{"compound": "Hg2GeSe4", "space_group": "I-4", "system": "carriers: holes", "method": "HSE06 with spin-orbit coupling where it matters, at 300 K", "HSE06 hole DOS mass [m_0]": 0.61}
{"compound": "Ca2AuTaO6", "space_group": "P21/m", "method": "HSE06 with spin-orbit coupling where it matters, at 300 K", "HSE06 hole DOS mass [m_0]": 3.01}
{"compound": "BaCdPF", "space_group": "P4/nmm", "method": "HSE06 with spin-orbit coupling where it matters, at 300 K", "HSE06 hole DOS mass [m_0]": 1.61}